Calculated properties

compound  space group  system  theory  harmonic lattice specific heat at 298 K computed with the PBEsol functional [J/(mol K)]  observed
Ba3TiS5  I4/mcm  element: Ba  PBEsol, harmonic, at constant volume  207.9  -
Al$_{3}$Au$_{2}$CuHf$_{3}$  P$\bar{6}$2m  element: Au  PBEsol, harmonic, at constant volume  210.6  -
Lu$_{2}$O$_{5}$RbSc  P$\bar{6}$m2  -  PBEsol, harmonic, at constant volume  185.4  -
CLu$_{2}$Sn MAX phase  -  element: Sn  PBEsol, harmonic, at constant volume  90.0  -
Al$_{9}$BaIr$_{2}$  P6/mmm  element: Al  PBEsol, harmonic, at constant volume  269  -
Ca$_{3}$Cu$_{2}$Y$_{5}$Zn$_{2}$  P4/mmm  element: Ca  PBEsol, harmonic, at constant volume  292  -
B2 PdAl  Pm-3m  -  PBEsol, harmonic, at constant volume  46.2  -
N$_{4}$P$_{2}$Sr  Ama2  -  PBEsol, harmonic, at constant volume  107.1  -
CsCl-type RhSc  -  -  PBEsol, harmonic, at constant volume  46.6  -
LiTbMgHg4  I-4m2  -  PBEsol, harmonic, at constant volume  167.3  -
BrOsTh  P$\bar{3}$m1  -  PBEsol, harmonic, at constant volume  73.5  -
CuNaSe  P4/nmm  element: Cu  PBEsol, harmonic, at constant volume  72.3  -
InS  P42/m  element: In  PBEsol, harmonic, at constant volume  46.4  InS (Pnnm): heat capacity = 48.1 J/(mol K) (298 K)
Au$_{3}$RbSe$_{2}$  P$\bar{3}$m1  element: Rb  PBEsol, harmonic, at constant volume  145.8  -
RuSbTcTi  P4/nmm  element: Sb  PBEsol, harmonic, at constant volume  92.4  -
N$_{3}$P$_{2}$RbS  P2$_{1}$  -  PBEsol, harmonic, at constant volume  116.2  -